Computed values

Q: What does LDA give for FeTaTe2 [P3m1, #156] (up-up-down magnetic order)?
A: The largest spin moment on one atom is 0.671 μB.

Task: estimate the HSE06 result for RuKF6 [P312, #149].
Answer: largest spin moment on one atom 1.900 μB

Task: estimate the LDA result for BiMnO4 [I4_1/amd, #141] (moments aligned in the same direction).
Answer: largest spin moment on one atom 1.639 μB

Q: What does HSE06 give for MoCoCaSrO6 [P4_2/m, #84]?
A: The largest spin moment on one atom is 2.700 μB.

Task: estimate the PBE0 result for SnMnNa2S4 [I-4, #82] (+3% equibiaxial strain in (001)).
Answer: largest spin moment on one atom 4.470 μB

Task: estimate the r²SCAN+rVV10 result for layered perovskite MnRb2F4 (remark: not the ground state).
Answer: largest spin moment on one atom 4.412 μB

Q: What does PBEsol give for CrLiCs2Br6 [P-3m1, #164] (up-up-down magnetic order)?
A: The largest spin moment on one atom is 2.881 μB and the energy relative to the parallel start is -0.858 meV per Cr atom.

Q: What does HSE06 give for EuSeO3Cl [Pnma, #62]?
A: The largest spin moment on one atom is 5.942 μB.